Formula  Symmetry  Theory  Result
Hf3Fe8Ge  R3m  r2SCAN  Vzz at the Ge nucleus -1.04 ×10²¹ V/m²; Ge quadrupolar asymmetry parameter ηQ 0.00; magnitude of the Ge quadrupole coupling constant 4.95 MHz; frequency of the uppermost Ge NQR line 0.824 MHz
tetragonal Au-Al compound Au4Al  I4/m  r2SCAN  Vzz at the Al nucleus -0.05 ×10²¹ V/m²; Al quadrupolar asymmetry parameter ηQ 0.00